Calculations on ThCu2P2 (0001) grown on Ca5P3O12F (11-20) with r2SCAN+rVV10 with HSE06 band edges yield a valence offset (film less substrate) of 3.25 eV and a conduction offset (film less substrate) of -3.94 eV. With r2SCAN with HSE06 band edges, we obtain for a substitutional F impurity at the O site in BaCa2Si3O9 (P-1) (atomic position 2i: 0.4, 0.11, 0.23) a transition level above valence band (+1/-1) of 4.88 eV and a transition level below conduction band (+1/-1) of 1.63 eV. Calculations on K3Ba2UO6 (C2/m) with r2SCAN+U yield an energy above hull of 0.0 meV/atom and a density of 5.20 g/cm³. With r2SCAN+rVV10 shifted to the HSE06 gap, we obtain for Tl2Hg2UI6 (C2/m) a calculated onset above band gap of 0.23 eV, an onset of direct absorption at 10 per μm of 2.33 eV, a direct absorption at 589 nm of 0.63 per μm and an efficiency of an ideal solar cell 0.5 μm thick by direct absorption of 19.8 %. Calculations on Y2TiIrSi2 (P-4m2) with DFT-r2SCAN yield a volume of 19 Å³ per atom. Calculations on MgCoO3 (Pnma) with r2SCAN+U yield an energy above hull of 170 meV/atom and a density of 4.96 g/cm³. With HSE06 with spin–orbit coupling, we obtain for holes in CsBrF6 (R-3) (remark: The holes are so heavy that they may hop rather than move in bands, which the calculation assumes) a highest power factor over relaxation time (300 K) of 9.2 ×10¹⁰ W/(m K² s), a highest power factor over relaxation time (600 K) of 7.2 ×10¹⁰ W/(m K² s) and a highest power factor over relaxation time (900 K) of 5.5 ×10¹⁰ W/(m K² s). Calculations on AcTcPO (P4/nmm) with DFT-r2SCAN yield a formation energy of -2.1 eV per atom. Calculations on SrBiO3 (P21/c) with G0W0 with spin-orbit coupling yield a calculated band gap of 1.2 eV. With DFT-HSE06, we obtain for a sheet of ordered InTe0.25Se0.5S0.25 an ionization energy of 6.3 eV. Calculations on SrRuO3 (P63mc) (at 15 GPa) with DFT-r2SCAN yield a lattice constant a of 5.259 Å, a lattice constant c of 4.903 Å, a density of 6.693 g/cm³ and a mean distance to the nearest neighbour of 2.097 Å. Measurements on SrRuO3 (orthorhombic, Pnma) at ambient pressure find a density of 6.484 g/cm³. Calculations on C2H8Cl2CuN4 (C2/c) with r2SCAN+rVV10 yield a magnetic moment of 0.0 μB per atom. Calculations on Cmcm TiSi2(001) on Fm-3m NdSe(100) with r2SCAN+rVV10 yield a work of separation of 1.40 J/m², a shortest distance across of 2.83 Å and a contact potential of 2.02 eV. Calculations on Li2Sn(OH)6 (P21/c) with DFT-r2SCAN yield an elastic constant (C11) of 99.3 GPa, an elastic constant (C12) of 20.6 GPa, an elastic constant (C13) of 33.3 GPa, an elastic constant (C22) of 68.3 GPa, an elastic constant (C23) of 34.7 GPa and an elastic constant (C33) of 80.4 GPa. With DFT-r2SCAN, we obtain for BaLa4Al5 (P4/mmm) a states at the Fermi level of 0.42 per eV per atom. With DFT-r2SCAN, we obtain for LaNiCuAl (R3m) a resistivity times mean free path along worst axis of 23.8 ×10⁻¹⁶ Ω m².